First-principles data

Crystal, Symmetry, Theory, Remark, Result
RbY2CuSe4, Cmcm, r²SCAN+rVV10, -, volume of the unit cell 829.4 Å³; number of atoms in the cell 32
LiCu2Si, Fm-3m, DFT-LDA, -, volume of the unit cell 178.8 Å³; number of formula units Z 4
calcium chlorofluoride (CaClF), Pnma, DFT (PBE), -, volume of the unit cell (Z = 4) 307.1 Å³
C34H54S2, P-1, r²SCAN+D3(BJ), doubtful: the cell isn't fully relaxed, volume of the unit cell (90 atoms) 725.6 Å³
La5Ag3, P4/mmm, DFT (r2SCAN), -, volume of the unit cell 245.0 Å³; number of formula units Z 1
Cs2YNpS4, P2/m, r²SCAN+rVV10, -, volume of the unit cell (8 atoms) 236.3 Å³
CrPd2, P2_1/m, DFT (PBEsol), -, volume of the unit cell 84.25 Å³; number of formula units Z 2
HfZrTi2O8, Pmm2, DFT (PBEsol), -, volume of the unit cell 119.2 Å³; number of formula units Z 1; volume per atom 9.933 Å³
SrB2PbO6, R-3, DFT (r2SCAN), -, volume of the unit cell (hexagonal axes) 380.7 Å³; number of formula units Z 3
Cs6WO6, R-3, DFT (r2SCAN), -, volume of the unit cell (hexagonal axes) 914.2 Å³; number of atoms in the cell 39; volume per atom 23.44 Å³
trigonal Te, P3121, DFT-LDA, -, volume of the unit cell 94.22 Å³; number of atoms in the cell 3
Hf4ZrTi3O4, Cm, DFT (r2SCAN), -, volume of the unit cell 341.0 Å³; number of atoms in the cell 24